1. LaSn2 (Cmmm, orthorhombic), (010)-oriented surface, outermost layer Sn, subsurface La: r²SCAN azimuthally averaged tensile surface stress -1.7 N/m
2. Mg5Pd4Sn (P4/mmm, tetragonal), In atom occupying a Mg lattice site (site 3 of 3), substituted fraction x = 1/20: GGA-PBEsol substitution energy 0.5 eV
3. Ga3AlP4 (P-43m, cubic), (110)-oriented surface, outermost layer GaAlP2, subsurface Ga2P2, from the bulk band edges: r²SCAN surface electron affinity χ 3.7 eV
4. BaPtCuAl5 (Imm2, orthorhombic): r²SCAN unscreened Drude plasma energy 4.81 eV, minimum unscreened plasma energy over polarizations 4.28 eV, lowest volume plasmon energy E_p 12.92 eV, solar energy absorption of an opaque layer 40 %, luminous transmittance of a 10 nm thick film 20 %, width of the hyperbolic frequency range 0.00 eV
5. Rb2NaScBr6 (Fm-3m, cubic): r2SCAN+rVV10 E above hull 11 meV atom⁻¹, cohesive energy of the solid 3.56 eV atom⁻¹, density 3.71 g/cm3
6. InGaAlSb3 (Cmc21, orthorhombic): PET-MAD-S 1.6 (machine-learned potential) cell volume per atom 31 Å^3/atom
7. LaRhBi2 (C2/c, monoclinic): r2SCAN+rVV10 ħω_p 3.13 eV, Fermi velocity v_F (rms) 4.14 ×10⁵ m/s, λ × ρ_0 23.2 ×10⁻¹⁶ Ω m², plasma frequency along the direction where it is lowest 2.52 eV, Drude plasma energy (maximum over directions) 4.04 eV, ρλ product along the best axis 15.5 ×10⁻¹⁶ Ω m²
8. Fd-3m MgAl2O4(100) on P-4m2 InGaP2(001) [zincblende (100)], fit 3: r2SCAN+rVV10 with HSE06 band edges barrier height for holes going from MgAl2O4 to InGaP2 -3.28 eV, barrier height for electrons going from InGaP2 to MgAl2O4 2.21 eV